Simulation summary

Mn3Rh4Al (P4/mmm) by r2SCAN -> unit cell volume (8 atoms) 110.2 Å³
Sc5Sn3 (P63/mcm) by PET-OMATPES (a learned potential that was trained on r2SCAN), at its own relaxed structure and not DFT's -> unit cell volume (16 atoms) 375.8 Å³
NaFe4In5Mo6O32 (P1) by r2SCAN+U -> volume of the conventional unit cell (Z = 1) 555.8 Å³
PbTaO3 (Pm-3m) by r2SCAN -> conventional cell volume 66.36 Å³, number of atoms in the cell 5
A15 Ta3Au by HSE06 -> unit cell volume 141.7 Å³, number of formula units Z 2
CuMnTiS4 (Imma) by r2SCAN -> unit cell volume (Z = 4) 497.3 Å³, volume per atom 17.76 Å³
Si3Ge2Sn (P3m1) by PBE -> volume of the conventional unit cell 142.9 Å³, number of atoms in the cell 6, volume per atom 23.81 Å³
TaSi4C3Ge2 (Cm) by PET-OMAD-S (machine-learned potential) -> unit cell volume 279.8 Å³, number of formula units Z 2, volume per atom 13.99 Å³
MgIn2 (P4/nmm) by r2SCAN+rVV10 -> unit cell volume (6 atoms) 144.7 Å³
Pd2SnSe3 (P-3m1) by r2SCAN+rVV10 -> cell volume V (12 atoms) 249.4 Å³
α-AgVO3 (C2/c) by r2SCAN+U -> unit cell volume 578.0 Å³, number of formula units Z 8
V15OsB16 (Pm) by r2SCAN -> unit cell volume (Z = 1) 289.0 Å³, volume per atom 9.030 Å³
TaW3S4Se4 (P3m1) by GFN1-xTB (tight binding) -> cell volume V 213.3 Å³, number of atoms in the cell 12
AgCu3 (Pmmm) by r2SCAN -> volume of the conventional unit cell (Z = 1) 51.85 Å³
SrRu3Ga2 (P6/mmm) by PET-OMat-S (machine-learned potential) -> unit cell volume (Z = 1) 108.1 Å³
stannite Cu2CdSnS4 (I-42m) by PBE -> unit cell volume 349.6 Å³, number of formula units Z 2